DFT results

- CoAl₂Cl₈ (cobalt(II) tetrachloroaluminate) (No. 15): r2SCAN+U+rVV10 shifted to the HSE06 gap zero-frequency electronic refractive index 1.71, high-frequency dielectric constant 2.92, RI at 589 nm 1.73, birefringence Δn at long wavelengths 0.028, birefringence at 589 nm 0.031, Abbe value 44
- TlBe₂MoF₈ (No. 148): r2SCAN+U shifted to the HSE06 gap zero-frequency electronic refractive index 1.58, high-frequency dielectric constant 2.49, RI at 589 nm 1.60, birefringence Δn at long wavelengths 0.002, birefringence at 589 nm 0.003, Abbe value 43
- Tl2TiI4Cl2 (C2/m): r2SCAN+rVV10 shifted to the HSE06 gap zero-frequency electronic refractive index 2.50, high-frequency dielectric constant 6.25, RI at 589 nm 3.17, birefringence Δn at long wavelengths 0.115, birefringence at 589 nm 0.652, direct optical absorption onset E_onset at 1 μm⁻¹ 2.05 eV
- Sr2Mn(PO4)(P2O7) (P21/c): r2SCAN+U shifted to the HSE06 gap zero-frequency electronic refractive index 1.71, high-frequency dielectric constant 2.92, RI at 589 nm 1.74, birefringence Δn at long wavelengths 0.090, birefringence at 589 nm 0.114, Abbe value 30
- U₂O₃Cl₄ (No. 12): r2SCAN+rVV10 shifted to the HSE06 gap zero-frequency electronic refractive index 1.95, high-frequency dielectric constant 3.80, RI at 589 nm 2.00, birefringence Δn at long wavelengths 0.128, birefringence at 589 nm 0.149, Abbe value 25
- RbAgSn₂Br₆ (No. 146): r2SCAN+rVV10 shifted to the HSE06 gap zero-frequency electronic refractive index 2.16, high-frequency dielectric constant 4.68, RI at 589 nm 2.35, birefringence Δn at long wavelengths 0.005, birefringence at 589 nm 0.011, direct optical absorption onset E_onset at 1 μm⁻¹ 2.67 eV
- CsTl(HF2)2 (I422): r2SCAN shifted to the HSE06 gap + SOC zero-frequency electronic refractive index 1.59, high-frequency dielectric constant 2.54, RI at 589 nm 1.61, birefringence Δn at long wavelengths 0.000, birefringence at 589 nm 0.000, Abbe value 43
- Ag₂GaBO₄ (No. 82): r2SCAN shifted to the HSE06 gap zero-frequency electronic refractive index 2.02, high-frequency dielectric constant 4.06, RI at 589 nm 2.09, birefringence Δn at long wavelengths 0.016, birefringence at 589 nm 0.021, direct optical absorption onset E_onset at 1 μm⁻¹ 2.59 eV
- CaAsP (No. 9): r2SCAN shifted to the HSE06 gap zero-frequency electronic refractive index 3.37, high-frequency dielectric constant 11.4, RI at 589 nm 3.85, birefringence Δn at long wavelengths 0.581, birefringence at 589 nm 0.451, direct optical absorption onset E_onset at 1 μm⁻¹ 1.27 eV
- Tl₃Bi₃PaSe₈ (No. 166): r2SCAN+rVV10 shifted to the HSE06 gap zero-frequency electronic refractive index 3.38, high-frequency dielectric constant 11.4, RI at 589 nm 3.87, birefringence Δn at long wavelengths 0.010, birefringence at 589 nm 0.049, direct optical absorption onset E_onset at 1 μm⁻¹ 1.05 eV
- La₂OS₂ (No. 62): r2SCAN shifted to the HSE06 gap zero-frequency electronic refractive index 2.33, high-frequency dielectric constant 5.44, RI at 589 nm 2.44, birefringence Δn at long wavelengths 0.095, birefringence at 589 nm 0.118, Abbe value 16
- KC₄O₃SF₉ (No. 2): r2SCAN+rVV10 shifted to the HSE06 gap zero-frequency electronic refractive index 1.48, high-frequency dielectric constant 2.18, RI at 589 nm 1.48, birefringence Δn at long wavelengths 0.034, birefringence at 589 nm 0.033, Abbe value 89
- ZrGeF₆ (No. 225): r2SCAN shifted to the HSE06 gap zero-frequency electronic refractive index 1.52, high-frequency dielectric constant 2.31, RI at 589 nm 1.54, Abbe value 39, direct optical absorption onset E_onset at 1 μm⁻¹ 5.90 eV, calculated E_onset − Eg 0.04 eV
- KCd₂MnBr₈ (No. 2): r2SCAN+U+rVV10 shifted to the HSE06 gap zero-frequency electronic refractive index 2.38, high-frequency dielectric constant 5.64, RI at 589 nm 1.32, birefringence Δn at long wavelengths 0.760, birefringence at 589 nm 0.922, direct optical absorption onset E_onset at 1 μm⁻¹ 0.97 eV
- Cs₂TlAl₃F₁₂ (No. 166): r2SCAN shifted to the HSE06 gap zero-frequency electronic refractive index 1.52, high-frequency dielectric constant 2.31, RI at 589 nm 1.53, birefringence Δn at long wavelengths 0.002, birefringence at 589 nm 0.003, Abbe value 61
- C₁₃H₁₅N₃O₂ (No. 2): r2SCAN+rVV10 shifted to the HSE06 gap zero-frequency electronic refractive index 1.79, high-frequency dielectric constant 3.21, RI at 589 nm 1.86, birefringence Δn at long wavelengths 0.461, birefringence at 589 nm 0.562, Abbe value 15